DFT results

1. Rb2Hg(CO3)2 (C2/m): r2SCAN meta-GGA unit-cell volume 358.4 Å³, number of atoms in the cell 22, volume per atom 16.29 Å³